HfGeTe4 (Cmc21), at T = 300 K; r2SCAN+rVV10; lattice thermal conductivity κ_L in the a direction 6.4 W/mK; lattice thermal conductivity κ_l in the b direction 0.96 W/mK; κ_L along c 2.5 W/mK
sodium bromide (P63/mmc); r2SCAN meta-GGA; bulk modulus 17 GPa; vs measured: NaBr (cubic, Fm-3m): bulk modulus 19 GPa (293 K, polycrystal average from single-crystal data)
Ga3B3P2Sb4 (Cm); PET-OMAD-S (machine-learned potential); enthalpy of formation 0.06 eV atom⁻¹
Cu4Ni (R-3m); r2SCAN meta-GGA; rigidity modulus 66.9 GPa; tensile modulus 178 GPa; Poisson's ratio 0.33; mass density 9.28 g/cm^3; universal anisotropy 1.6; K/μ 2.62
AuAsOS (P21), N on O's site, site 2a at 0.3 0.63 0.62; HSE06 hybrid DFT; (0/1-) thermodynamic transition level above the valence band edge 0.91 eV; (0/1-) thermodynamic transition level below the conduction band edge 1.95 eV
GaCu2Mn (Fm-3m), initial space group: Fm-3m; r2SCAN meta-GGA; length of lattice vector a 5.916 Å; mass density 8.075 g/cm^3; ⟨d_NN⟩ 2.562 Å; shortest interatomic distance involving Cu 2.562 Å
PbCa3F2 (Cmcm); r2SCAN shifted to the HSE06 gap+SOC; refractive index n_a at 589 nm 2.70; real part of the refractive index for E ∥ b at 589 nm 4.14; n_c(589 nm) 4.18
Pd3Sr2Ba3 (Cm); r2SCAN meta-GGA; electronic DOS at the Fermi energy 0.61 per eV per atom
SmLi3As2 (P-3m1); r2SCAN meta-GGA; NN Li–As separation 2.56 Å; shortest Li–Li distance 2.65 Å; NN Sm–As separation 3.02 Å
AlZn2BaGe (I4mm), (100) surface plane, film thickness 13.3 Å; r2SCAN meta-GGA; work function 3.28 eV
C16H12Cl4CuN2O5 (P-1); r2SCAN+rVV10; principal EFG component V_zz at the Cu site -13.8 ×10²¹ V/m²; Cu quadrupolar asymmetry parameter η_Q 0.97; magnitude of C_Q(Cu) 73.5 MHz; highest ν_NQR(Cu) 42.1 MHz
TcHf3Sr24O32 (Pm-3m); HSE06 hybrid DFT; theoretical band-gap energy 3.70 eV
La2UZrN4 (P2/m); r2SCAN meta-GGA; theoretical band-gap energy 0.00 eV
NdRhSn (P-62m); r2SCAN meta-GGA; Im ε_inter at ħω = 0.5 eV 42; Im ε_inter at ħω = 0.75 eV 26; Im ε_inter at ħω = 1 eV 22; Im ε_inter at ħω = 1.25 eV 22; Im ε_inter at ħω = 1.5 eV 20; Im ε_inter at ħω = 2 eV 20
KCaVO4 (Cmcm); r2SCAN meta-GGA; E_above_hull 0.0 meV atom⁻¹; E_coh 5.56 eV atom⁻¹; mass density 3.05 g/cm^3
SnPd3Sr3 (Cmcm); r2SCAN meta-GGA; principal EFG component V_zz at the Sn site -3.48 ×10²¹ V/m²; Sn quadrupolar asymmetry parameter η_Q 0.08
Zn2CaS3 (C2/m); HSE12; theoretical direct gap E_g,dir 3.120 eV; hole conductivity effective mass (directional harmonic mean) 0.534 m_e
(OF2)(PF5) (P1); HSE06 hybrid DFT; theoretical band-gap energy 6.34 eV
TmTe5 (Cmcm); r2SCAN+rVV10 (remark: 4f levels left out); theoretical band-gap energy 0.00 eV
KYP2O7 (P21/c); r2SCAN meta-GGA; per-atom electron population of the occupied O(2p) states 5.0; occupied O 2p band centre relative to the VBM -2.52 eV
Fe3OF5 (Pmn21); r2SCAN+U; principal EFG component V_zz at the O site -4.67 ×10²¹ V/m²; O quadrupolar asymmetry parameter η_Q 0.18; magnitude of C_Q(O) 2.89 MHz; highest ν_NQR(O) 0.861 MHz
ordered BeGe0.5Si0.5P2 (I-4); HSE06 hybrid DFT; net spin moment 0.00 μB per atom
Al5La10Br4 (I4/mcm); r2SCAN+rVV10; unscreened intraband plasma energy 1.35 eV; minimum unscreened ħω_p over polarizations 0.96 eV; lowest plasmon excitation energy 10.99 eV; Q_LSP (−ε′/ε″) at 633 nm 0.02; solar absorptance α_s (opaque) 47 %; visible transmittance T_vis at a film thickness of 10 nm 29 %
B3Sb2As (P3m1); GW (G0W0 from r2SCAN); theoretical band-gap energy 1.29 eV